DFT results

With DFT (PBEsol), we obtain for Nb4CN3 in Fmm2, No. 42 a formation energy per atom of -1.1 eV atom⁻¹.